Computed values

At the r2SCAN level, triclinic FeGe₄P₄ (P1) shows a unit cell volume of 156.0 Å³ and a number of formula units Z of 1. At the vdW-DF-cx level, hexagonal GaBN₂ (P6̄m2) shows a unit cell volume of 47.97 Å³ and a number of formula units Z of 1. At the r2SCAN level, cubic calcium magnesium silicide (F4̄3m) shows a unit cell volume (12 atoms) of 305.8 Å³. At the r2SCAN level, Ba2InSbSe5 (Cmc21) shows a unit cell volume (36 atoms) of 1109 Å³. At the r2SCAN level, orthorhombic Pd₂H₃ (Fdd2) shows a unit cell volume of 330.8 Å³ and a number of atoms in the cell of 40. According to PBE, tetragonal Cu₂CoMg (P4̄2m) has a unit cell volume of 211.2 Å³ and a number of atoms in the cell of 16. According to PBEsol, W3Rh (Immm) has a unit cell volume of 122.2 Å³, a number of formula units Z of 2 and a volume per atom of 15.27 Å³. According to GFN1-xTB (tight binding), orthorhombic Al₂GaAs₃ (C222₁) has a unit cell volume of 538.3 Å³ and a number of atoms in the cell of 24. According to PBE, hexagonal Ag₆BSi₂ (P6̄2m) has a unit cell volume of 143.9 Å³ and a number of formula units Z of 1. At the rVV10 level, trigonal MoWS₄ (P3̄m1) shows a unit cell volume of 222.8 Å³ and a number of formula units Z of 2. At the r2SCAN level, tetragonal GaPd₄Ca₂As₃ (P4̄m2) shows a unit cell volume of 188.1 Å³ and a number of formula units Z of 1. According to r2SCAN+rVV10, Hf2ZrNi4Sb4 (I-42m) has a unit cell volume (22 atoms) of 432.9 Å³. At the HSE06 level, orthorhombic PtLaGeSi (Cmcm) shows a unit cell volume of 322.8 Å³, a number of atoms in the cell of 16 and a volume per atom of 20.18 Å³. According to PBEsol, tetragonal Al₂Fe₃Ti (P4/mmm) has a unit cell volume (Z = 1) of 70.96 Å³. According to r2SCANh, orthorhombic V₅Al₃Co₂O₂₀ (Cmcm) has a unit cell volume of 1271 Å³, a number of atoms in the cell of 120 and a volume per atom of 10.59 Å³. According to r2SCAN, Pt2AgCu3 (P4/mmm) has a unit cell volume (Z = 1) of 82.41 Å³.